DFT results

- BaCa2LaNi [P4/mmm]: HISS cell volume (5 atoms) 191.1 Å³, volume per atom 38.22 Å³
- AlSe [R3m]: rev-vdW-DF2 cell volume (hexagonal axes) 301.0 Å³, number of formula units Z 6
- InGaBAs3 [Imm2]: r2SCAN cell volume 254.6 Å³, number of formula units Z 2, volume per atom 21.21 Å³
- CsCuNiF6 [Imma]: r2SCAN+U cell volume 529.9 Å³, number of atoms in the cell 36
- Cu2GeSSe2 [Cmc21]: HISS cell volume (Z = 4) 491.6 Å³
- SrZn2P2 [P-3m1]: LAK cell volume 106.0 Å³, number of formula units Z 1, volume per atom 21.19 Å³
- MnRh5Co2 [I4/mmm]: r2SCAN (remark: doubtful) cell volume 211.9 Å³, number of formula units Z 2
- beta-CdP2 [P43212]: HSEsol cell volume 545.5 Å³, number of formula units Z 8, volume per atom 22.73 Å³
- Rb6OSe2 [P-3m1]: PBEsol cell volume (Z = 1) 289.6 Å³
- Ga3ZrO6 [P21/c]: r2SCAN cell volume 914.4 Å³, number of formula units Z 8
- Zn3P2 [Pn-3m]: PBE+D3 cell volume 178.1 Å³, number of formula units Z 2
- NaHg2 [P6/mmm]: LDA cell volume (Z = 1) 65.94 Å³
- Zr5Fe2Sb [I4/mcm]: r2SCAN cell volume (Z = 4) 649.9 Å³, volume per atom 20.31 Å³
- TlPbTeCl [R3m]: PBEsol cell volume (hexagonal axes, Z = 3) 394.9 Å³
- GeSi3O8 [P3]: PBEsol cell volume (12 atoms) 195.8 Å³
- Pb8S7Se [P2/m]: vdW-DF-cx cell volume 428.5 Å³, number of formula units Z 1